First-principles data

With r²SCAN+U, we obtain for CsGeVF6 (space group No. 1) a ΔH_f of -2.83 eV atom⁻¹.
With r²SCAN+U, we obtain for Cu2NiMn3O8 (space group No. 212) a ΔH_f of -1.55 eV atom⁻¹.
Calculations on Tl4Bi3MnS8 (space group No. 166) with r²SCAN+rVV10 yield a ΔH_f of -0.53 eV atom⁻¹.
With r²SCAN+rVV10, we obtain for IrMoO5 (space group No. 14) a ΔH_f of -1.58 eV atom⁻¹.
With r²SCAN, we obtain for MnGeO (space group Pmn21) a ΔH_f of -1.00 eV atom⁻¹.
Calculations on PtAuInBi (space group No. 11) with r²SCAN yield a ΔH_f of -0.32 eV atom⁻¹.
With r²SCAN+rVV10, we obtain for C14H17N5O (space group No. 2) a ΔH_f of -0.01 eV atom⁻¹.
With MACE-MPA-0 (machine-learned potential), we obtain for Pt12Ni3Cu (space group No. 123) a ΔH_f of -0.07 eV atom⁻¹.
Calculations on YCuAuSi2 (space group I-4m2) with r²SCAN yield a ΔH_f of -0.63 eV atom⁻¹.
Calculations on LaIr2SiGe (space group No. 24) with r²SCAN yield a ΔH_f of -1.00 eV atom⁻¹.
Calculations on Ba2CmSbO6 (space group R-3) with r²SCAN yield a ΔH_f of -2.83 eV atom⁻¹.
With r²SCAN, we obtain for Sr2NdCu2NbO8 (space group No. 140) a ΔH_f of -2.59 eV atom⁻¹.